[HSE06] CHf2N2Nb in I4mm, no. 107 (remark: doubtful: it includes the strain energy of another functional's geometry): formation energy from the elements = -1.34 eV atom⁻¹
[PBEsol+D3] Zn2C in Fm-3m: formation energy from the elements = 0.65 eV atom⁻¹
[BEEF-vdW] calcite (CCaO3): formation energy from the elements = -2.32 eV atom⁻¹; vs measured: formation enthalpy -1207 kJ/mol, or -2.502 eV/atom (trigonal)
[r2SCAN] CuMg3Ni2 in Cmmm, no. 65: formation energy from the elements = -0.07 eV atom⁻¹
[r²SCAN+rVV10] CeCs4S8Th3 in R-3m, no. 166: formation energy from the elements = -1.98 eV atom⁻¹
[r2SCAN] Ni3Zn in Pm-3m, no. 221: formation energy from the elements = -0.10 eV atom⁻¹
[PBEsol] Mn4OsV5 in P4/mmm, no. 123: formation energy from the elements = -0.28 eV atom⁻¹
[r²SCAN+rVV10] Ba2OSnSr in Imma, no. 74: formation energy from the elements = -1.67 eV atom⁻¹
[r2SCAN] AgBaHoTe3 in Cmcm, no. 63: formation energy from the elements = -1.48 eV atom⁻¹
[r²SCAN+rVV10] C16H12O3 in P2_1, no. 4: formation energy from the elements = -0.16 eV atom⁻¹
[PET-OMAD-S (machine-learned potential)] Mg5STe4 in I-4m2: formation energy from the elements = -0.92 eV atom⁻¹
[r2SCAN] GeNiP in Pmn2_1, no. 31: formation energy from the elements = -0.27 eV atom⁻¹